Simulation summary

With r2SCAN meta-GGA, we obtain for CrW3B4 [No. 38] a Cr-site μ_spin magnitude (incl. SOC) of 1.83 μB and a net spin magnetic moment including spin–orbit interaction of 1.86 μB per formula unit. With r2SCAN meta-GGA, we obtain for Hf10KO2N9 [No. 164] a heat of formation of -2.07 eV/atom. Calculations on electrons in BiZn2VO6 [P-1] with HSE06 + spin-orbit coupling yield a thermopower S with 1e+18 carriers/cm³ at 600 K of -784 μV/K, a thermopower S with 1e+19 carriers/cm³ at 600 K of -585 μV/K, a thermopower S with 1e+20 carriers/cm³ at 600 K of -387 μV/K and a thermopower S with 1e+21 carriers/cm³ at 600 K of -188 μV/K. With r2SCAN meta-GGA, we obtain for LaMgPdZn2 [Imm2] an imaginary part of the dielectric constant due to interband transitions at 3 eV of 8.4 and an imaginary part of the dielectric constant due to interband transitions at 5 eV of 5.1. Calculations on Ta(110) on LiTaO3(11−20) (lithium niobate structure) with r2SCAN+rVV10 (remark: this method failed a lab check: a work of adhesion's change between two substrates) yield a contact angle of 96.5 °. With r2SCAN with HSE06's shift, we obtain for amorphous Ge48S37Se15 (remark: a learned potential made the glass) a refractive index at a wavelength of 1550 nm of 3.103. Calculations on ZrGeTe4 [No. 36] with Boltzmann equation in r2SCAN+rVV10 (remark: relaxed again to a volume 10% larger than its try's) yield a relative coherence contribution to the lattice thermal conductivity at room temperature (BTE, r2SCAN) of 1.48 %, a κ_ph anisotropy ratio (max/min, 300 K, r2SCAN-BTE) of 7.20, a lowest principal lattice thermal conductivity at room temperature from the phonon Boltzmann equation with r2SCAN force constants of 1.03 W/m·K, a mean fractional phonon linewidth at room temperature from r²SCAN Boltzmann transport calculations of 1.36 % and a directionally averaged lattice thermal conductivity κ_L at room temperature from the r2SCAN phonon BTE of 3.72 W/m·K. Calculations on ZnIr4La [No. 187] with r2SCAN meta-GGA yield an average Bader volume per La atom of 19.5 Å^3, an average Bader volume per Ir atom of 18.6 Å^3 and an average Bader volume per Zn atom of 11.4 Å^3. With r2SCAN with HSE06 band edges, we obtain for a titanium-on-niobium substitution in Sr2AlNbO6 (strontium aluminum niobate) [No. 225] an acceptor ionization energy (-/0) of 0.77 eV and a (-/0) acceptor level below the conduction band of 3.74 eV. Calculations on Ni4La3Ge4 [No. 71] with r2SCAN meta-GGA yield an atomic volume of 19.3 Å^3/atom. With HSE06 + spin-orbit coupling, we obtain for p-type carriers in pyrite-type silicon diphosphide [No. 205] a highest power factor normalised by the relaxation time at room temperature of 3.1 ×10¹⁰ W/(m K² s), a highest power factor normalised by the relaxation time at 600 K of 11 ×10¹⁰ W/(m K² s) and a highest power factor normalised by the relaxation time at 900 K of 21 ×10¹⁰ W/(m K² s). Calculations on FeLuH5 [No. 63] with r2SCAN meta-GGA yield an average Bader charge of Lu of 1.98 e, an average Bader charge of Fe of 0.43 e and an average Bader charge of H of -0.48 e. Calculations on Zr4InS8 [No. 216] with r2SCAN meta-GGA yield a number of 5s electrons per indium atom in filled states of 1.1, a normalized first moment of the occupied In 5s projected density of states about E_F of -7.36 eV, a number of 5p electrons per indium atom in filled states of 1.4, a number of 4d electrons per zirconium atom in filled states of 2.7, a number of 3p electrons per sulfur atom in filled states of 4.6 and a normalized first moment of the occupied S 3p projected density of states about E_F of -4.21 eV. With r2SCAN with HSE06 band edges, we obtain for a hydrogen-on-nitrogen substitution in beta-silicon nitride [No. 176] (2c position, (x, y, z) = (1/3, 2/3, 0.25)) a (0/2+) transition level above the valence band of 2.10 eV, a (0/2+) transition level below the conduction band of 3.67 eV, a (2-/0) transition level above the valence band of 4.45 eV and a (2-/0) transition level below the conduction band of 1.32 eV. With r2SCAN meta-GGA, we obtain for Mo4Nb [No. 12] a reflectance at a wavelength of 450 nm of 60 %, a reflectance at a wavelength of 550 nm of 60 %, a reflectance at a wavelength of 633 nm of 60 % and a reflectance at a wavelength of 650 nm of 60 %. With r2SCAN+rVV10, we obtain for hexagonal yttrium hydroxide a net magnetization of 0.00 μ_B/atom. With r2SCAN+rVV10, we obtain for NpCl2F2 [P-1] a heat of formation of -3.02 eV/atom. Calculations on Bi2Ba2Se5 [No. 164] with r2SCAN shifted to the HSE06 gap + spin-orbit coupling yield a n(0) of 3.38, a high-frequency dielectric constant of 11.4, a RI at 589 nm of 3.75, a birefringence in the long-wavelength limit of 0.461, a Δn at 589 nm of 0.213 and a direct optical absorption onset E_onset at 1 μm⁻¹ of 0.57 eV. With r2SCAN+U, we obtain for CrBiAsO6 [No. 5] a maximum spin moment within an atomic sphere of 1.69 μB. With derived from AMSET without the carriers' screening of phonons (r2SCAN's bands fitted to HSE06's, with spin-orbit coupling), and from the phonons' Boltzmann equation (r2SCAN+rVV10), we obtain for Pb3CaTe4 [No. 65] a peak p-type ZT at 600 K with the lattice thermal conductivity scaled from 300 K of 0.408. Calculations on electrons in Li3P7 [P212121] with r2SCAN + spin-orbit coupling yield a highest power factor normalised by the relaxation time at room temperature of 14 ×10¹⁰ W/(m K² s), a highest power factor normalised by the relaxation time at 600 K of 20 ×10¹⁰ W/(m K² s) and a highest power factor normalised by the relaxation time at 900 K of 22 ×10¹⁰ W/(m K² s). Calculations on HfSiO4 (hafnium silicate) [No. 141] with HSE06 with spin-orbit coupling where it matters, at 300 K yield an n-type DOS effective mass m_d* at the HSE06 level of 9.91 m₀. Calculations on Au3Ba2 [No. 166] with r2SCAN meta-GGA yield an atomic volume of 32.1 Å^3/atom. With r2SCAN + spin-orbit coupling, we obtain for PdFe3As8 [No. 10] a m_orb(Pd) for M ∥ b of 0.004 μB.